Simulation summary

Task: estimate the r²SCAN result for Ti$_3$Ag$_3$Au in #65 (remark: doubtful: it includes the strain energy of another functional's geometry).
Answer: energy relative to the Cmcm order with 56% unlike pairs -6.330 meV/atom

Q: What does r²SCAN give for LaAg$_3$ in #63?
A: The mean Bader charge (La) is 1.53 e and the mean Bader charge (Ag) is -0.51 e.

Task: estimate the r²SCAN result for iron mononitride in #216.
Answer: energy of formation -0.15 eV per atom

Q: What does r²SCAN+rVV10 give for amorphous Zr51Hf29Lu12Ti8 oxide (remark: a learned potential made the glass; this method failed its lab check; its conductivities tend to be low)?
A: The Allen-Feldman thermal conductivity (600 K) is 1.06 W/(m K).